Simulation summary

1. ZnBe2N2 (Cm, No. 8): r2SCANh cell volume V 164.2 Å³, number of atoms in the cell 20
2. Zr2SiGeO8 (I-4m2): rigid-ion Morse (force field) cell volume V 272.9 Å³, number of atoms in the cell 24
3. chalcopyrite copper aluminum disulfide (I-42d, No. 122): DFT (r2SCAN) cell volume V (16 atoms) 293.8 Å³
4. Ni2Au2CdGe (P-6m2, No. 187): PET-OMat-S (machine-learned potential) cell volume V (Z = 1) 93.08 Å³